Formula; Theory; Interface energy [J/m²]
PtSi/AlGaAs₂(001) Schottky junction; DFT (r2SCAN); 0.60